At the r2SCAN level, Cs2NaC6N9 [P63/m] shows an optical dielectric constant of 2.52, an ε_ion of 2.56, a refractive index (RI) of 1.59, a birefringence of 0.328, a normal-incidence reflectivity from ε∞ of 0.052 and an electronic polarisability of 25.2 Å³ per formula unit.
At the r2SCAN level, Hf2NbAl [P4/mmm] shows an average volume per atom of 19.3 Å3/atom.
At the r2SCAN level, Sc5Pt4Sn [P4/mmm] shows a real permittivity ε′ at 633 nm of -6.6 and an imaginary dielectric function ε2(633 nm) of 11.
According to r2SCAN, Ba2Sr3Ca9 [Immm] has a number of 5p electrons per barium atom in filled states of 6.0 and an occupied Ba 5p band centre relative to EF of -14.61 eV.
According to r2SCAN, the interface between Bi and 4H-SiC(0001) has an energy per unit interface area of 1.84 J/m^2.
According to r2SCAN+rVV10, La3SnN [P63/mmc] has a volume-normalised absorption cross-section of a small spherical particle in water over 400–700 nm of 17 μm²/μm³ and a volume-normalised absorption cross-section of a small spherical particle in water over 700–1350 nm of 7.5 μm²/μm³.
At the r2SCAN level, sudburyite (PdSb) shows a width of the hyperbolic frequency range of 0.00 eV and an average interband contribution to Im(ε) in the 800–2500 nm range of 36.
At the r2SCAN level, Zr2C [P-3m1] shows a closest Zr–C contact distance of 2.30 angstrom.
According to r2SCAN, Sb-121 Mossbauer data on CrSb(PO4)2 [P21/m] has a δIS (Sb, rel. to InSb) of -8.85 mm/s, a quadrupole coupling eQV_zz at the Sb site of 11.93 mm/s, a Vzz at the Sb nucleus of -27.2 ×10²¹ V/m² and a (Vxx − Vyy)/Vzz at the Sb site of 0.29.
According to r2SCAN, RbNaRuO4 [P21/m] has a closest Ru–O contact distance of 1.75 angstrom, a closest Na–O contact distance of 2.36 angstrom and a closest Rb–O contact distance of 2.78 angstrom.
According to r2SCAN+rVV10, CsKO [R3m] has an average volume per atom of 26.9 Å3/atom.
According to HSE06+D3(BJ), HfMoS3Te [P3m1] has a bulk elastic modulus of 54 GPa.